Simulation summary

Calculations on V12IrSi3 (Pmmm) with r2SCAN yield an interband part of Im ε(ω) at a photon energy of 0.5 eV of 127, an interband part of Im ε(ω) at a photon energy of 0.75 eV of 68, an interband part of Im ε(ω) at a photon energy of 1 eV of 57, an interband part of Im ε(ω) at a photon energy of 1.25 eV of 50, an interband part of Im ε(ω) at a photon energy of 1.5 eV of 46 and an interband part of Im ε(ω) at a photon energy of 2 eV of 31.

With r2SCAN, we obtain for Ca₄Cu₃Ge (Pmm2) an interband part of Im ε(ω) at a photon energy of 3 eV of 7.4 and an interband part of Im ε(ω) at a photon energy of 5 eV of 4.1.